First-principles data

Mg₃RhAu₂ (P4/mmm) by r²SCAN → energy above hull 15 meV/atom, cohesive energy 3.48 eV/atom, states at Fermi level 0.28 per eV per atom, unenhanced Sommerfeld coefficient 4.02 mJ/(mol K²), density 9.55 g/cm³, formation energy with spin-orbit coupling -0.586 eV/atom
Mg2Ni2In3 (C2/m) by r²SCAN → energy above hull 29 meV/atom, cohesive energy 3.02 eV/atom, states at Fermi level 0.30 per eV per atom, unenhanced Sommerfeld coefficient 4.97 mJ/(mol K²), density 6.49 g/cm³
Y₂Co₂Ga (Cmmm) by r²SCAN → energy above hull 76 meV/atom, cohesive energy 4.42 eV/atom, states at Fermi level 0.42 per eV per atom, unenhanced Sommerfeld coefficient 4.90 mJ/(mol K²), density 6.20 g/cm³
Cu2AsS3 (Cmc21) by r²SCAN → energy above hull 72 meV/atom, cohesive energy 3.49 eV/atom, states at Fermi level 0.56 per eV per atom, unenhanced Sommerfeld coefficient 7.92 mJ/(mol K²), density 4.19 g/cm³
L12 Pt₃Ag by r²SCAN → energy above hull 44 meV/atom, cohesive energy 4.97 eV/atom, states at Fermi level 0.81 per eV per atom, unenhanced Sommerfeld coefficient 7.60 mJ/(mol K²), density 18.42 g/cm³, formation energy with spin-orbit coupling 0.022 eV/atom
Ti6NbIn3 (P21/m) by r²SCAN → energy above hull 22 meV/atom, cohesive energy 4.37 eV/atom, states at Fermi level 0.63 per eV per atom, unenhanced Sommerfeld coefficient 14.9 mJ/(mol K²), density 6.49 g/cm³
Cr₄Ni (Fmmm) by r²SCAN → energy above hull 57 meV/atom, cohesive energy 3.66 eV/atom, states at Fermi level 0.56 per eV per atom, unenhanced Sommerfeld coefficient 6.60 mJ/(mol K²), density 7.11 g/cm³
VPd₄Cu₃ (P4/mmm) by r²SCAN → energy above hull 0.0 meV/atom, cohesive energy 4.30 eV/atom, states at Fermi level 0.15 per eV per atom, unenhanced Sommerfeld coefficient 2.88 mJ/(mol K²), density 10.3 g/cm³